{"compound": "CrTeS4", "space_group": "P2/m", "method": "DFT-HSE06", "calculated VBM–CBM gap [eV]": 0.11}